Calculated properties

[r²SCAN+U] jimboite (Mn3(BO3)2), (011) slab, terminated by O over MnO: empty surface states below conduction bottom = 0.36 eV, tensile surface stress averaged over directions = 0.3 N/m